V₉Au₂Al (No. 47); DFT-r2SCAN; nearest-neighbour spacing d(V–V): 2.39 Å; nearest-neighbour bond length d(V–Al): 2.69 Å; nearest-neighbour bond length d(V–Au): 2.71 Å
Ca₂MgAu₄Sn₃ (No. 115); DFT-r2SCAN; nearest-neighbour bond length d(Au–Sn): 2.64 Å; nearest-neighbour bond length d(Mg–Au): 2.74 Å; nearest-neighbour bond length d(Ca–Sn): 3.40 Å
V₃Ni₁₂Al (No. 123); DFT-r2SCAN; nearest-neighbour bond length d(V–Ni): 2.44 Å; nearest-neighbour spacing d(Ni–Ni): 2.47 Å; nearest-neighbour bond length d(Ni–Al): 2.49 Å
YRhSn (No. 62); DFT-r2SCAN; nearest-neighbour bond length d(Rh–Sn): 2.68 Å; nearest-neighbour bond length d(Y–Rh): 2.88 Å